{"formula": "orthorhombic BaTiO3(100) contacted by NiB(010)", "xc": "r2SCAN+rVV10 with HSE06 band edges", "remark": "this method failed a lab check: a barrier's change between two metals on one substrate", "Schottky barrier Φn [eV]": 0.41, "Schottky barrier Φp [eV]": 3.10}
{"formula": "interface between Pt2Si and c-BN(110)", "xc": "r2SCAN with HSE06 band edges", "remark": "this method failed its lab check", "Schottky barrier Φn [eV]": 3.17, "Schottky barrier Φp [eV]": 2.61}
{"formula": "Sb in place of N at the interface of Pt(311) on GaN(10-10)", "case": "2.02×10¹⁴ per cm²", "xc": "hybrid DFT (HSE06)", "remark": "a nearly equal site gives another shift; a lone dopant may differ; an idealized interface; the same calculation in r2SCAN failed its lab check on Si and Ge", "electron SBH [eV]": 0.88, "barrier height for hole injection from the contact [eV]": 2.31}
{"formula": "Nb2O5(001) contacted by Ni3P(101)", "xc": "r2SCAN+rVV10 with HSE06 band edges", "remark": "this method failed a lab check: a barrier's change between two metals on one substrate", "Schottky barrier Φn [eV]": 0.327, "Schottky barrier Φp [eV]": 3.78}
{"formula": "SrTiN2(001) contacted by NiB(110)", "xc": "r2SCAN+rVV10 with HSE06 band edges", "remark": "this method failed a lab check: a barrier's change between two metals on one substrate", "Schottky barrier Φn [eV]": 0.47, "Schottky barrier Φp [eV]": 1.44}
{"formula": "Pnma Ir2Si(010) on Fm-3m MgO(100)", "xc": "r2SCAN+rVV10 with HSE06 band edges", "remark": "this method failed a lab check: a barrier's change between two metals on one substrate", "Schottky barrier Φn [eV]": 3.68, "Schottky barrier Φp [eV]": 3.01}
{"formula": "P63/mmc VP(10-10) on P63mc AlN(10-10)", "xc": "r2SCAN+rVV10 with HSE06 band edges", "remark": "this method failed a lab check: a barrier's change between two metals on one substrate", "Schottky barrier Φn [eV]": 2.60, "Schottky barrier Φp [eV]": 3.04}
{"formula": "ML MoSe2 supported on PdBi2", "xc": "r2SCAN+rVV10 with HSE06 band edges", "remark": "this method failed a lab check: a barrier's change between two contacts, against spectra", "Schottky barrier Φn [eV]": 0.411, "Schottky barrier Φp [eV]": 1.394}